formula	space group	functional	volume [Å³/atom]
Co2AlSiGe2	P-4m2	PET-OMat-S (machine-learned potential)	14.5
ordered Na0.25Li0.75RuO2	C2/m, monoclinic	DFT-r2SCAN	9.0